Task: estimate the AM05 result for MgCd5Te6 (R3, #146).
Answer: unit-cell volume (hexagonal axes) 1251 Å³ and number of formula units Z 3

Task: estimate the HSE06 result for Mg2PdH4 (I4/mmm).
Answer: unit-cell volume 128.3 Å³ and number of formula units Z 2